First-principles data

CsNa2P (R-3m) | DFT (PBEsol) | lowest zone-center optical phonon frequency (negative if imaginary) 34.04 cm^-1
AlTiSiN (P63mc) | MACE-MPA-0 (machine-learned potential) (remark: doubtful: it relaxed to a cell whose proportions differ from the given one's by over 8%) | lowest zone-center optical phonon frequency (negative if imaginary) 27.35 cm^-1